Crystal, Symmetry, Functional, Result
CdHg₂Se₃, "Cm, #8", PBEsol, unit cell volume 689.0 Å³; number of formula units Z 4
Fe4CoAl5, P4/mmm, MACE-MPA-0 (machine-learned potential), cell volume 116.1 Å³; number of atoms in the cell 10
Al2GaP3, P3m1, PBEsol, unit cell volume 123.9 Å³; number of formula units Z 1
Cd₆Se₃TeS₂, "P31m, #157", HISS, volume of the unit cell 338.7 Å³; number of formula units Z 1
LaNbGe₃, "P6₃/mmc, #194", r²SCAN, cell volume 208.0 Å³; number of atoms in the cell 10
Sr₃Sc₂O₆, "I4/mmm, #139", rigid-ion Morse (force field), volume of the unit cell 340.1 Å³; number of formula units Z 2
copper diselenite, "C2/c, #15", r2SCAN+rVV10, unit cell volume 478.7 Å³; number of atoms in the cell 32
LaCu₅, "F-43m, #216", OFR2, unit-cell volume (24 atoms) 356.5 Å³; volume per atom 14.86 Å³
Y₄Bi₃Te, "I4/mmm, #139", PBEsol, unit-cell volume 476.8 Å³; number of formula units Z 2; volume per atom 29.80 Å³
MgCdSSe, "P3m1, #156", r²SCAN, cell volume (4 atoms) 102.8 Å³
B3 beryllium selenide, -, LAK, unit cell volume (8 atoms) 140.6 Å³
Ba24AuIn16P31, P1, r²SCAN, volume of the conventional unit cell 2194 Å³; number of formula units Z 1